Computed values

## Ag2HgSnS2Se2 in P1
MACE-MPA-0 (machine-learned potential) results
cell volume (Z = 1): 218.2 Å³
volume per atom: 27.28 Å³

## Sc<sub>4</sub>Ni<sub>4</sub>GaSi<sub>3</sub> in P2/m, monoclinic
r2SCAN results
cell volume: 170.7 Å³
number of formula units Z: 1

## GaSbNP in P3m1
PET-OMAD-S (machine-learned potential) results
cell volume: 147.1 Å³
number of atoms in the cell: 8

## Hg<sub>2</sub>ZnSe<sub>3</sub> in P3m1, trigonal
SOGGA results
cell volume (6 atoms): 158.3 Å³

## KTlBa2Br6 in R3
r2SCAN+rVV10 results
cell volume (hexagonal axes): 1241 Å³
number of formula units Z: 3

## Pt<sub>2</sub>Ir<sub>3</sub>Al<sub>5</sub> in P4/mmm, tetragonal
r2SCAN results
cell volume: 138.7 Å³
number of formula units Z: 1

## Ca4DyO5 in P63/mmc
r2SCAN results
cell volume (Z = 2): 276.4 Å³

## CaCo2B2 in P6222
r2SCAN results
cell volume (Z = 3): 178.2 Å³
volume per atom: 11.88 Å³